Crystal & Symmetry & Functional & Re(ε) at 633 nm & ε$_2$ at 633 nm \\
\hline
Au2AlBi & R-3m, #166 & r²SCAN & -16 & 24 \\
tetragonal La$_5$AlS$_4$ & I4/m & r²SCAN+rVV10 & -0.90 & 7.4 \\
orthorhombic Y$_5$PtAg$_2$ & Pbam & r²SCAN & -4.9 & 14 \\
UCu2Si2 & I4/mmm & r²SCAN & 4.0 & 21 \\
monoclinic Y$_4$AuAsTe$_2$ & P2/m & r²SCAN+rVV10 & 4.4 & 4.9 \\
Sc2Mg8Ag & P4/mmm & r²SCAN & -5.8 & 16 \\
MnRh5S & P4/mmm & r²SCAN & -4.7 & 22 \\
rhombohedral La$_3$Rh$_8$Pt & R$\bar{3}$m & r²SCAN & -11 & 28 \\
tetragonal ZrNi$_5$Al$_4$ & P4/mmm & r²SCAN & -1.2 & 10 \\
tetragonal Mn$_2$RuRh & P4/mmm & r²SCAN & -6.6 & 22 \\
cubic Mn$_2$NbGa & Fm$\bar{3}$m & r²SCAN & -0.87 & 21 \\
Fe3Ga & I4/mmm & r²SCAN & -2.6 & 18 \\
CrIr2Zn2 & I4/mmm & r²SCAN & 17 & 40 \\
tetragonal Sr$_2$PtAg & P4/mmm & r²SCAN & -0.26 & 17 \\
orthorhombic Mo$_2$IrB$_2$ & Pnnm & r²SCAN & -8.9 & 32 \\
trigonal ScMg$_4$Zn$_7$ & P3m1 & r²SCAN & -18 & 34 \\
PdAsSe & P213 & r²SCAN & 2.4 & 14 \\
orthorhombic Y$_3$Rh$_2$Si$_3$ & Cmcm & r²SCAN & 4.3 & 15 \\
Hf4GaC2As & P-6m2 & r²SCAN & 1.5 & 15 \\
monoclinic Y$_3$Ni$_2$Si$_4$ & C2/m & r²SCAN & 2.8 & 17 \\
tetragonal Sr$_5$Ag$_3$ & I4/mcm & r²SCAN & -9.4 & 7.8 \\
tetragonal LaCoPN & P4/nmm & r²SCAN & 7.8 & 4.0 \\
Y6Ru5In & Cmmm & r²SCAN & -4.6 & 12 \\
cubic FeP$_3$ & Im$\bar{3}$ & r²SCAN & 16 & 6.6 \\
monoclinic Ag$_3$BrCl$_3$ & P2$_1$/m & r²SCAN+rVV10 & 0.82 & 0.48 \\
orthorhombic MgCuAl$_4$ & Cmcm & r²SCAN & -15 & 37 \\
hexagonal La$_2$ZnAl$_3$ & P6$_3$/mmc & r²SCAN & -0.93 & 28 \\
orthorhombic TaFe$_5$ & Cmmm & r²SCAN & 0.33 & 27 \\
hexagonal CaRuB & P$\bar{6}$m2 & r²SCAN & 7.2 & 19 \\
MgNb2Ir2 & P4/mbm & r²SCAN & 6.1 & 26 \\
Y3Ni2Ge3 & Cmcm & r²SCAN & 4.1 & 15 \\
cubic Ta$_4$Cu$_2$N & Fd$\bar{3}$m & r²SCAN & 0.16 & 28 \\